monoclinic Pb$_2$OF$_2$ (#15)
functional: r2SCAN+rVV10
unit cell volume: 359.6 Å³
number of formula units Z: 4

monoclinic Fe$_2$CoNi intermetallic (#10)
functional: PET-OMat-S (machine-learned potential)
cell volume: 45.36 Å³
number of formula units Z: 1